Computed values

compound	space group	system	method	remark	result
tetragonal NiSi2	#123	-	rVV10	-	min. optical phonon freq. at Γ (imag. as negative) 177.0 cm^-1
tetragonal Mg2ScCu3	#123	at the lattice parameters of Mg2ScPd3	MACE-MPA-0 (machine-learned potential)	-	min. optical phonon freq. at Γ (imag. as negative) 84.05 cm^-1
orthorhombic SnSe	#42	-	LDA	doubtful	min. optical phonon freq. at Γ (imag. as negative) 38.58 cm^-1
monoclinic WF5	#15	-	rVV10	-	min. optical phonon freq. at Γ (imag. as negative) 63.31 cm^-1
tetragonal RuPt2Li	#123	-	PBEsol	-	min. optical phonon freq. at Γ (imag. as negative) 93.83 cm^-1; 300 K lattice-scattering resistivity in the basal plane 9.655 micro-ohm cm; phonon-limited electrical resistivity ρc at 300 K 28.89 micro-ohm cm; total EPC strength λ 0.393; mean free path of electrons at 300 K 6.286 nm
orthorhombic AlB3P2Sb2	#35	P = 3 GPa	HSE06	-	min. optical phonon freq. at Γ (imag. as negative) 109.0 cm^-1
rock-salt HfN	#225	+3.6% [001]/[110] shear strain	PBEsol	-	min. optical phonon freq. at Γ (imag. as negative) 509.1 cm^-1
rhombohedral ordered Mg0.4Zn0.6S0.6Te0.4	#160	ε_[1-100] = +2%, uniaxial	PBEsol	-	min. optical phonon freq. at Γ (imag. as negative) 26.94 cm^-1